Computed values

r²SCAN gives BaCdO2 (Pnma) a shortest Cd–O bond length of 2.25 Å and a shortest Ba–O bond length of 2.72 Å.
r2SCAN+rVV10 predicts that C22H28Br2N4O2PtS2 (P-1) has a shortest Pt–S bond length of 2.31 Å and a shortest H–Br bond length of 2.38 Å.
r²SCAN gives K3O6Rb2Ru (C2/m) a shortest Ru–O bond length of 1.87 Å, a shortest K–O bond length of 2.58 Å and a shortest Rb–O bond length of 2.77 Å.
r²SCAN predicts that CGe2Mn4N (P-3m1) has a shortest Mn–C bond length of 2.04 Å, a shortest Mn–N bond length of 2.07 Å and a shortest Mn–Ge bond length of 2.62 Å.
r²SCAN gives Cs3Y3PuO8 (R-3m) a shortest Pu–O bond length of 2.25 Å, a shortest Y–O bond length of 2.31 Å and a shortest Cs–O bond length of 3.11 Å.
r²SCAN predicts that Tutton salt K2Zn(SeO4)2·6H2O has a shortest H–O bond length of 0.98 Å, a shortest Se–O bond length of 1.64 Å, a shortest Zn–O bond length of 2.02 Å and a shortest K–O bond length of 2.74 Å.
r²SCAN predicts that La6O12Tc (R-3) has a shortest Tc–O bond length of 1.95 Å and a shortest La–O bond length of 2.33 Å.
r²SCAN predicts that Rh3Pb2Se2 (R-3m) has a shortest Rh–Se bond length of 2.43 Å and a shortest Rh–Pb bond length of 2.88 Å.